Computed values

Cl2Ga2Hg3Te5 (#38) / r2SCAN with spin-orbit coupling / r2SCAN Rashba coefficient αR at the CBM 1.30 eV Å / fraction of the CBM spin texture along a single axis (r2SCAN) 93 % / r²SCAN-calculated overall uniaxial share of spin polarisation at the conduction band edge 93 % / valence-band-edge valley splitting calculated with r²SCAN 0.000 meV
Sr2PbO3 (C2) / r2SCAN with spin-orbit coupling / r2SCAN Rashba coefficient αR at the CBM 0.32 eV Å / fraction of the CBM spin texture along a single axis (r2SCAN) 97 % / r²SCAN-calculated overall uniaxial share of spin polarisation at the conduction band edge 97 % / valence-band-edge valley splitting calculated with r²SCAN 0.000 meV
ClGeI2Tl (#9) / r2SCAN with spin-orbit coupling / r2SCAN Rashba coefficient αR at the CBM 0.20 eV Å / fraction of the CBM spin texture along a single axis (r2SCAN) 86 % / r²SCAN-calculated overall uniaxial share of spin polarisation at the conduction band edge 81 % / valence-band-edge valley splitting calculated with r²SCAN 0.000 meV
CsHgK3S2 (#156) / r2SCAN with spin-orbit coupling / r2SCAN Rashba coefficient αR at the CBM 0.14 eV Å / fraction of the CBM spin texture along a single axis (r2SCAN) 68 % / r²SCAN-calculated overall uniaxial share of spin polarisation at the conduction band edge 67 % / valence-band-edge valley splitting calculated with r²SCAN 0.000 meV
BrGeI2Tl (#7) / r2SCAN with spin-orbit coupling / r2SCAN Rashba coefficient αR at the CBM 0.83 eV Å / fraction of the CBM spin texture along a single axis (r2SCAN) 65 % / r²SCAN-calculated overall uniaxial share of spin polarisation at the conduction band edge 62 % / valence-band-edge valley splitting calculated with r²SCAN 0.000 meV
In2Se2Te (#9) / r2SCAN with spin-orbit coupling / r2SCAN Rashba coefficient αR at the CBM 0.29 eV Å / fraction of the CBM spin texture along a single axis (r2SCAN) 79 % / r²SCAN-calculated overall uniaxial share of spin polarisation at the conduction band edge 79 % / valence-band-edge valley splitting calculated with r²SCAN 0.000 meV